First-principles data

Q: What does r²SCAN give for the cobalt iridium antimonide CoIrSb2 (P-3m1, #164) (remark: metallic, and in good metals electrons carry most of the heat)?
A: The bulk/shear modulus ratio is 1.72, the compressional wave velocity is 4.34 km s⁻¹, the speed of sound (transverse waves) is 2.48 km s⁻¹, the average speed of sound is 2.76 km s⁻¹, the TD is 313 K and the κL,min is 0.75 W/m·K.